r²SCAN predicts that V4GaGeN2 [P-6m2] has a unit cell volume (Z = 1) of 94.56 Å³.
r²SCAN predicts that Gd2YS4 [P4/mmm] has a unit-cell volume (Z = 1) of 168.9 Å³ and a volume per atom of 24.13 Å³.
rev-vdW-DF2 gives HgHO [C2/m] a volume of the unit cell (12 atoms) of 207.1 Å³.
r2SCAN+D3(BJ) predicts that HfSn2Se6 [R-3] has a cell volume V (hexagonal axes, Z = 3) of 711.8 Å³.
AM05 gives ordered Sb0.5P1.5AsGa2 [R3m] a unit cell volume (hexagonal axes, 30 atoms) of 709.4 Å³.
rev-vdW-DF2 predicts that InCoI3 [C2/m] has a unit cell volume (Z = 4) of 735.6 Å³.
r²SCAN gives Hf4Zr3N [P6_322] a cell volume V (48 atoms) of 973.9 Å³ and a volume per atom of 20.29 Å³.
r²SCAN gives Ta2WC3 [P-6m2] a conventional cell volume (12 atoms) of 130.8 Å³.
r2SCAN+rVV10 predicts that SrNi2Al [R-3m] has a unit cell volume (hexagonal axes) of 233.6 Å³ and a number of atoms in the cell of 12.
GGA-PBEsol predicts that TiTaCu5Pt [Pmm2] has a unit-cell volume of 107.1 Å³, a number of formula units Z of 1 and a volume per atom of 13.38 Å³.
EAM (force field) gives W5Mo4 [I4/mmm] a conventional cell volume of 285.0 Å³ and a number of formula units Z of 2.
HSE06+D3 predicts that LuPd3 [Pm-3m] has a cell volume V (Z = 1) of 63.48 Å³.
r²SCAN gives Mn2GeTe4 [I-42m] (remark: doubtful: it relaxed to a cell whose proportions differ from the given one's by over 8%) a conventional cell volume of 464.3 Å³ and a number of atoms in the cell of 14.
r²SCAN gives Mg2SeS [R-3m] a unit-cell volume (hexagonal axes) of 228.4 Å³ and a number of formula units Z of 3.
HISS gives spinel Ni2GeO4 a unit cell volume (56 atoms) of 549.9 Å³.
HSE gives CsTa3O6(SeO3)2 [P-3m1] a unit cell volume of 289.1 Å³ and a number of atoms in the cell of 18.
r2SCAN+rVV10 predicts that ZrVSnSe6 [P3m1] has a unit cell volume (9 atoms) of 217.9 Å³.
r²SCAN predicts that ScOCl [Pmmn] has a conventional cell volume (Z = 2) of 115.2 Å³ and a volume per atom of 19.20 Å³.
TPSS predicts that LiSr2NSe [P4/mmm] has a unit cell volume of 109.5 Å³ and a number of formula units Z of 1.
r²SCAN gives DyIrSn [P-62m] a unit cell volume (9 atoms) of 188.7 Å³ and a volume per atom of 20.97 Å³.
r²SCAN predicts that CaCd2Ag2 [I4/mmm] has a unit cell volume of 234.1 Å³, a number of formula units Z of 2 and a volume per atom of 23.41 Å³.
GGA-PBE predicts that MgBe3O4 [Cm] has a cell volume V (16 atoms) of 132.4 Å³.
r2SCAN+rVV10 gives PtSnI6 [P4_2/mcm] a volume of the conventional unit cell of 569.3 Å³ and a number of atoms in the cell of 16.
HSE gives KY2CuS4 [Cmcm] a unit cell volume (Z = 4) of 731.5 Å³.
r2SCAN+U+rVV10 gives ZnMn2WO6 [R3] a unit cell volume (hexagonal axes) of 336.0 Å³ and a number of atoms in the cell of 30.
PET-OMAD-S+D3(BJ) (machine-learned potential) gives CuSbS2 [Pnma] a volume of the unit cell of 305.8 Å³, a number of atoms in the cell of 16 and a volume per atom of 19.11 Å³.
r2SCAN+rVV10 gives TlSnSbSe3 [P3m1] a conventional cell volume (Z = 1) of 167.2 Å³ and a volume per atom of 27.86 Å³.
GGA-PBE predicts that RbLaSn2O6 [I-42m] has a unit cell volume (20 atoms) of 287.0 Å³ and a volume per atom of 14.35 Å³.
r²SCAN gives Fe3Pd8 [C2/m] a cell volume of 315.5 Å³, a number of atoms in the cell of 22 and a volume per atom of 14.34 Å³.
GGA-PBEsol gives La3Al3Ga [Imm2] a volume of the unit cell (Z = 2) of 369.6 Å³ and a volume per atom of 26.40 Å³.
r²SCAN predicts that Rb2Al2SiGe [Amm2] (remark: doubtful: two programs disagree under PBEsol) has a cell volume V of 368.3 Å³ and a number of formula units Z of 2.
r²SCAN predicts that HfTa2VC3 [R3m] has a unit cell volume (hexagonal axes) of 254.8 Å³ and a number of formula units Z of 3.